According to HSE12, C15 TiCo₂ in #227 (+3% equibiaxial strain in (110)) has a lowest optical phonon frequency at Γ (imaginary shown as negative) of -142.3 cm^-1.